Computed values

Within hybrid DFT (HSE06), NiBF5 [C2/c, no. 15] is found to have a theoretical bandgap of 5.81 eV.

Within DFT (r2SCAN), InZn2Au2AgY3 [Amm2, no. 38] is found to have a theoretical bandgap of 0.00 eV.

Within hybrid DFT (HSE06), PtNi2IrSc2 [C2/c, no. 15] is found to have a theoretical bandgap of 0.00 eV.

Within SCAN, Ni2Cu4Al9 [P-3m1] (at 20 GPa) is found to have a theoretical bandgap of 0.00 eV.

Y3Si6N11 [P4bm, no. 100] was studied in hybrid DFT (HSE06), where its theoretical bandgap equals 4.29 eV.

Within rVV10, a sheet of PtSnNb2S8 [Pm] (1 layer) is found to have a theoretical bandgap of 0.00 eV.

Rh3La6Te [P21/m, no. 11] was studied in DFT (r2SCAN), where its theoretical bandgap equals 0.00 eV.

Within hybrid DFT (HSE06), Pb2Cu7As6O24 [P-1, no. 2] is found to have a theoretical bandgap of 3.35 eV.

Within hybrid DFT (HSE06), HgCd4SSe4 [R3m, no. 160] ((0001) in-plane biaxial strain of +1.6%) is found to have a theoretical bandgap of 0.94 eV.

Within hybrid DFT (HSE06), Pu3CaK4O8 [R-3m, no. 166] is found to have a theoretical bandgap of 0.00 eV.

CaLa2CoO6 [P-1] was studied in hybrid DFT (HSE06), where its theoretical bandgap equals 3.10 eV.

Within HSE06+D3(BJ), SeOF2 [P1] (at 3 GPa) is found to have a theoretical bandgap of 5.65 eV.